Simulation summary

r²SCAN+rVV10 gives amorphous Si26As14Ge12Te48 (remark: a learned potential made the glass) a density d of 4.57 g/cm3. r²SCAN+rVV10 predicts that TiBi2O5 (Cmc2_1) has a ρ_calc of 7.54 g/cm3, a formation energy ΔEcp relative to the most competing phases of 32 meV atom⁻¹ and a cohesion energy of 5.13 eV per atom. DFT (PBEsol) gives Pt5Cu7 (Cmmm) a ρ_calc of 15.02 g/cm3, a ⟨dNN⟩ of 2.581 angstrom, a lattice parameter along the a axis of 5.293 angstrom, a lattice constant b of 15.91 angstrom, a length of lattice vector c of 3.728 angstrom and a mean distance between the platinum site and the 12 closest atoms of 2.666 angstrom. DFT (r2SCAN) predicts that NbDyRa2O6 (Fm-3m) has a ρ_calc of 8.56 g/cm3 and a formation energy ΔEcp relative to the most competing phases of -76 meV atom⁻¹.